Computed values

With r2SCAN, we obtain for RhCo2NiAg2 [P1] a volume of 13.6 Å³/atom. With PET-OMat-S (machine-learned potential), we obtain for MnPt7 [Cmmm] a volume of 15.4 Å³/atom. With PBEsol, we obtain for HgMn6Se7 [I-4m2] a volume of 25.1 Å³/atom. Calculations on Heusler Ru2MnSi [Fm-3m] with PBE yield a volume of 12.9 Å³/atom.